DFT results

Compound	Symmetry	Theory	Energy above hull [meV/atom]	Cohesive energy [eV/atom]	States at Fermi level [per eV per atom]	Unenhanced Sommerfeld coefficient [mJ/(mol K²)]	Density [g/cm³]
AlZrAg2	Fm-3m	DFT (r2SCAN)	110	3.92	0.33	3.16	7.72